Sr2InGe in P21/m by r2SCAN -> energy above the convex hull 15 meV/atom, E_coh 3.11 eV per atom, total density of states (TDOS) at EF 0.50 per eV per atom, band-structure Sommerfeld coefficient γ_band 4.68 mJ/(mol K²), theoretical density 4.62 g/cm3